[r2SCAN] Rb2Pu(PO4)2 [P-3]: energy above hull = 0.0 meV/atom, cohesive energy = 5.37 eV/atom, density = 4.32 g/cm³, formation energy with spin-orbit coupling = -2.748 eV/atom
[r2SCAN] K3S6Sc2U [C2/m, no. 12]: energy above hull = 14 meV/atom, cohesive energy = 4.76 eV/atom, density = 3.59 g/cm³, formation energy with spin-orbit coupling = -1.937 eV/atom
[r2SCAN] Ce3IS8Si2 [C2/c, no. 15]: energy above hull = 0.0 meV/atom, cohesive energy = 5.01 eV/atom, density = 4.16 g/cm³, formation energy with spin-orbit coupling = -1.705 eV/atom; vs lab value: density 4.201 g/cm³ (monoclinic, calculated from X-ray cell)
[r2SCAN] O8RbSe2Y [P-3m1, no. 164]: energy above hull = 22 meV/atom, cohesive energy = 4.40 eV/atom, density = 3.42 g/cm³
[r2SCAN] CoGaIO6 [P-31c, no. 163]: energy above hull = 86 meV/atom, cohesive energy = 3.85 eV/atom, density = 6.00 g/cm³, formation energy with spin-orbit coupling = -0.964 eV/atom
[r2SCAN] CsH2PO4 [P21/m]: energy above hull = 5 meV/atom, cohesive energy = 4.47 eV/atom, density = 3.29 g/cm³; vs lab value: density 3.2 g/cm³ (monoclinic)
[r2SCAN] BrMoO4Sc [C2/m, no. 12]: energy above hull = 3 meV/atom, cohesive energy = 5.72 eV/atom, density = 3.42 g/cm³
[r2SCAN+U] Li3O12SnV4 [P1, no. 1]: energy above hull = 67 meV/atom, density = 4.48 g/cm³, formation energy with spin-orbit coupling = -2.338 eV/atom
[r2SCAN+rVV10] BaSe4Sn2Tl2 [C2/m, no. 12]: energy above hull = 61 meV/atom, cohesive energy = 3.58 eV/atom, density = 6.51 g/cm³, formation energy with spin-orbit coupling = -0.811 eV/atom
[r2SCAN] AgCd3Cs4F12 [I4/mmm, no. 139]: energy above hull = 19 meV/atom, cohesive energy = 3.52 eV/atom, density = 5.58 g/cm³
[r2SCAN+rVV10] AuBa5OP2 [Cmc21, no. 36]: energy above hull = 65 meV/atom, cohesive energy = 4.21 eV/atom, density = 5.79 g/cm³, formation energy with spin-orbit coupling = -1.440 eV/atom
[r2SCAN+U] CrO3Zn [C2/c, no. 15]: energy above hull = 78 meV/atom, density = 5.21 g/cm³
[r2SCAN+rVV10] Si2C3H6Cl4 [P-1]: energy above hull = 28 meV/atom, cohesive energy = 4.12 eV/atom, density = 1.73 g/cm³
[r2SCAN+rVV10] C14H8AgN5 [C2/c, no. 15]: energy above hull = 308 meV/atom, cohesive energy = 5.33 eV/atom, density = 1.98 g/cm³
[r2SCAN] AlO4V [Cmcm, no. 63]: energy above hull = 21 meV/atom, cohesive energy = 6.11 eV/atom, density = 3.65 g/cm³
[r2SCAN+U] FeHLi3O8P2 [P-1, no. 2]: energy above hull = 30 meV/atom, density = 3.13 g/cm³